Calculated properties

Np3HgCs2S8 [R3m, rhombohedral] by r2SCAN+rVV10 -> convex hull distance ΔE_hull 186 meV atom⁻¹, cohesive energy of the solid 4.37 eV/atom, N(E_F) 0.16 per eV per atom, bare electronic specific heat coefficient γ 5.5 mJ/(mol K²), calculated density 5.15 g cm⁻³, formation enthalpy with spin-orbit coupling -1.399 eV/atom